Simulation summary

perturbation theory (r2SCAN) gives HgBe2Te3 in Cc an electronic dielectric constant supplied to AMSET of 8.5. perturbation theory (r2SCAN) predicts that Li2CdSnS4 in Pmn21 has an electronic dielectric constant supplied to AMSET of 4.6.